DFT results

- 2H-molybdenum ditelluride: AMSET (on r2SCAN's bands) electron mobility μn in the solar cell 598.6 cm²/(V s), μh in the photovoltaic cell 138.8 cm²/(V s)
- wurtzite GaN [P63mc]: r2SCAN meta-GGA (remark: signs depend on the cell's orientation) optical-phonon contribution to the Pockels tensor element r33 1.03 pm/V, optical-phonon contribution to the Pockels tensor element r13 -0.63 pm/V, optical-phonon contribution to the Pockels tensor element r51 -0.35 pm/V